Task: estimate the DFT-r2SCAN result for a (001) slab of BaRh$_2$P$_2$ (barium rhodium phosphide) in I4/mmm, #139 (terminated by half a layer of Ba, with P beneath).
Answer: surface relaxation Δz of the outer Ba atoms (relative to the slab center, outward positive) -0.37 Å

Q: What does DFT-r2SCAN give for CaCuGe$_2$O$_6$ in P2$_1$/c, #14 (temp. 600 K)?
A: The upper cut-off frequency enclosing 50% of the integrated spectral thermal conductivity κ(ω) is 67 1/cm and the upper cut-off frequency enclosing 90% of the integrated spectral thermal conductivity κ(ω) is 192 1/cm.

Task: estimate the DFT-r2SCAN result for the (11-20) surface of TiBiSe2 in P-6m2 (3.5 Å film).
Answer: WF 5.0 eV

Q: What does DFT-r2SCAN give for the Sc-Hf-Ru compound Sc$_4$HfRu in P4/mmm, #123 (remark: metallic, and in good metals electrons carry most of the heat)?
A: The Wiedemann–Franz electronic thermal conductivity at 300 K is 7.9 W/mK, the K/μ is 2.03, the longitudinal sound velocity is 4.67 km/s, the speed of sound (transverse waves) is 2.54 km/s, the mean sound speed is 2.84 km/s, the Debye characteristic temperature is 302 K and the κ$_{ph}$,min is 0.69 W/mK.